Simulation summary

At the r²SCAN level, Al₁₅.₉Si₁₅.₉La₉O₃₉N₂₀.₁ glass (remark: a learned potential made the glass) shows a ΔE_form of -2.518 eV atom⁻¹.
At the r²SCAN level, K2RaNb2O7 (I4/mmm) shows a conduction-band effective mass parallel to the ab plane of 0.33 mₑ.
At the r2SCAN+rVV10 level, monoclinic Y₂LaCaTe₄ (P2/m, monoclinic) shows an orbital-resolved DOS at EF for Ca 3d (eV⁻¹ per Ca atom) of 0.29, an orbital-resolved DOS at EF for La 5d (eV⁻¹ per La atom) of 0.88, an orbital-resolved DOS at EF for La 4f (eV⁻¹ per La atom) of 0.24, an orbital-resolved DOS at EF for Y 4d (eV⁻¹ per Y atom) of 1.04, an orbital-resolved DOS at EF for Te 5s (eV⁻¹ per Te atom) of 0.005 and an orbital-resolved DOS at EF for Te 5p (eV⁻¹ per Te atom) of 0.068.
According to PBEsol, CsCl-type CoSi (-0.75% equibiaxial strain in (001)) has a frequency of the lowest Γ-point optical mode (negative values denote imaginary frequencies) of 271.0 1/cm.
At the r²SCAN level, RhPdCuSn (F-43m) shows a D(EF) with spin-orbit interaction of 0.58 per eV per atom.
At the r²SCAN level, AgMgP2O7 (C2) (at 600 K) shows a 50% quantile of the κL-weighted phonon frequency distribution of 76 1/cm and a 90% quantile of the κL-weighted phonon frequency distribution of 320 1/cm.
At the r²SCAN level, monoclinic ScHo₂K₃O₆ (C2/m, monoclinic) shows an electron density-of-states effective mass of 1.4 mₑ, a CB effective density of states at 300 K of 4e+19 per cm³, an energy offset of the second conduction band from the first of 0.72 eV, a hole eff. mass of 2.1 mₑ, a hole DOS mass mdh of 4.0 mₑ and an effective density of states for holes at T = 300 K of 2e+20 per cm³.
At the r²SCAN level, monoclinic TiHf₅N₆ (C2/m, monoclinic) shows a heat of formation of -1.88 eV atom⁻¹.